First-principles data

In2ZrBr6 (space group R-3, #148) was studied in r2SCAN+rVV10, where its unit cell volume (hexagonal axes, 27 atoms) equals 860.8 Å³.

Co10Pd5Ni (space group Pm) was studied in EAM (force field), where its volume of the conventional unit cell (16 atoms) equals 198.7 Å³.

YRh2NiB (space group P4/mmm, #123) was studied in PBEsol, where its unit cell volume (5 atoms) equals 68.22 Å³ and its volume per atom equals 13.64 Å³.

Within PBEsol, Co2Pt2Ni3 (space group C2/m, #12) is found to have a unit-cell volume of 166.2 Å³ and a number of formula units Z of 2.

Within r²SCAN, RbBiSeTe (space group R3m) is found to have a unit-cell volume (hexagonal axes, Z = 3) of 427.8 Å³.

Cs2SnCl6 (space group I4/mmm, #139) was studied in PBEsol, where its unit cell volume (Z = 2) equals 550.6 Å³.

LaBiO2Se (space group P2_1/m, #11) was studied in SevenNet-l3i5 (machine-learned potential), where its unit cell volume (10 atoms) equals 214.6 Å³.

Within r²SCAN, Pd7Se4 (space group P2_12_12, #18) is found to have a unit-cell volume (22 atoms) of 386.5 Å³ and a volume per atom of 17.57 Å³.